Simulation summary

crystal & space group & functional & result \\
\hline
La1 Na1 O6 Zr2 & I-42m, tetragonal & DFT-PBE & conventional cell volume 276.0 Å³; number of formula units Z 2 \\
Co4 Pd1 & R-3m, rhombohedral & MACE-MPA-0 (machine-learned potential) & cell volume (hexagonal axes) 179.9 Å³; number of atoms in the cell 15 \\
CsCl-type osmium monosilicide & - & PET-MAD-S 1.6 (machine-learned potential) & cell volume V 25.18 Å³; number of atoms in the cell 2; volume per atom 12.59 Å³ \\
K2 Mo1 O6 Ti1 & P4/mmm, tetragonal & DFT-PBEsol & unit-cell volume (10 atoms) 119.5 Å³; volume per atom 11.95 Å³ \\
LiIn4F5 & I4/m & DFT (r2SCAN) & conventional cell volume (20 atoms) 333.7 Å³ \\
Mo5 Nb3 & Fmmm, orthorhombic & hybrid DFT (HSE06) & unit cell volume (Z = 4) 516.0 Å³ \\
cesium tetrabromopalladate(II) & P42/mnm, tetragonal & r²SCAN+rVV10 & unit-cell volume (Z = 2) 560.4 Å³; volume per atom 40.03 Å³ \\
Cs1 K3 Sb2 Zn1 & P63/mmc, hexagonal & r²SCAN+rVV10 & unit-cell volume (14 atoms) 564.5 Å³; volume per atom 40.32 Å³ \\
La3YO6 & Ia-3 & DFT (r2SCAN) & conventional cell volume 1402 Å³; number of formula units Z 8 \\
Ta2Ru2IrCo3 & C2/m & DFT-PBEsol & cell volume 210.8 Å³; number of formula units Z 2; volume per atom 13.18 Å³ \\
Al1 Ga3 N1 Sb3 & Pmm2, orthorhombic & MACE-MPA-0 (machine-learned potential) & unit cell volume (8 atoms) 190.1 Å³ \\
ZrFePt2 & C2/m & DFT-PBEsol & unit cell volume 120.9 Å³; number of formula units Z 2 \\
Ge5Si67As6 & Cm & hybrid DFT (HSE06) & unit-cell volume (156 atoms) 3215 Å³; volume per atom 20.61 Å³ \\
Na6MnBr6Cl2 & Fm-3m & r²SCAN+U+rVV10 & conventional cell volume (60 atoms) 1534 Å³ \\
hexagonal close-packed tantalum metal & - & PET-OMat-S (machine-learned potential) & cell volume 37.53 Å³; number of atoms in the cell 2 \\
Fe1 Pt2 & I41/amd, tetragonal & DFT (r2SCAN) & cell volume V (24 atoms) 346.6 Å³ \\